Computed values

With r2SCAN, we obtain for As2 La4 O3 S6 (Iba2) a V/N of 22.9 Å3/atom.